With r2SCAN+rVV10, we obtain for Na2Te2Ti3 (I4/mmm, #139) an exfoliation energy (E_exf) of 46.0 meV/Å² and an exfoliation energy without dispersion correction of 38.9 meV/Å².